We ran r2SCAN+rVV10 on SrCdGeS4 (space group Ama2) and found that its unit cell volume (Z = 4) is 679.6 Å³.
When Mg1 Si2 Ti2 (space group #127) is calculated with r2SCAN, the unit cell volume is 157.9 Å³ and the number of formula units Z is 2.
We ran r2SCAN on Ca1 Mo1 O6 Pb2 (space group #12) and found that its unit cell volume (20 atoms) is 283.1 Å³.
We ran r2SCAN on Ag2 Mo1 O4 (space group #227) and found that its unit cell volume (Z = 8) is 803.6 Å³.
We ran r2SCAN on Ni2 O7 Pr2 (space group #227) and found that its unit cell volume is 1048 Å³ and its number of formula units Z is 8.
We ran r2SCAN on Ag1 Ga1 O4 Zn2 (space group #121) and found that its unit cell volume is 201.2 Å³ and its number of atoms in the cell is 16.
When NaBaSF (space group P4/nmm) is calculated with r2SCAN+D3(BJ), the unit cell volume is 177.2 Å³ and the number of atoms in the cell is 8.
When Lu4 N3 (space group #139) is calculated with PBEsol, the unit cell volume is 209.4 Å³ and the number of formula units Z is 2.
When C5 Nb1 Ta2 W2 (space group #166) is calculated with PBE, the unit cell volume (hexagonal axes, 30 atoms) is 329.1 Å³ and the volume per atom is 10.97 Å³.
When Mg1 Pb3 Sn2 Te6 (space group #12) is calculated with PET-OMAD-S (machine-learned potential), the unit cell volume (Z = 2) is 752.3 Å³ and the volume per atom is 31.35 Å³.
When Ga1 Ge1 Ni5 (space group #123) is calculated with AM05, the unit cell volume is 83.12 Å³ and the number of atoms in the cell is 7.
When As1 Mg2 Na1 S4 Y2 (space group #12) is calculated with r2SCAN, the unit cell volume is 424.2 Å³ and the number of formula units Z is 2.
We ran r2SCAN+U on Fe1 H1 O2 (space group #14) and found that its unit cell volume is 130.2 Å³, its number of atoms in the cell is 16 and its volume per atom is 8.140 Å³.
When Ba1 Ca1 F4 (space group #166) is calculated with PET-OMat-S (machine-learned potential), the unit cell volume (hexagonal axes) is 311.1 Å³ and the number of formula units Z is 3.
We ran MACE-MPA-0 (machine-learned potential) on rock-salt NaCl (space group #225) and found that its unit cell volume (8 atoms) is 186.5 Å³ and its volume per atom is 23.31 Å³.
When La1 Mg1 Pd1 Si2 (space group #119) is calculated with PBEsol, the unit cell volume is 188.0 Å³ and the number of formula units Z is 2.